crystal; space group; functional; highest lattice vibrational frequency [1/cm]; arithmetic mean of the phonon frequencies [1/cm]; first-moment Debye temperature [K]; max. phononic bandgap width [1/cm]; vibrational energy at 0 K [meV atom⁻¹]; c_V(298 K) [J/(g K)]
Ca2Cu2Ga; Immm, no. 71; DFT-r2SCAN; 225; 137; 264; 0; 25.6; 0.433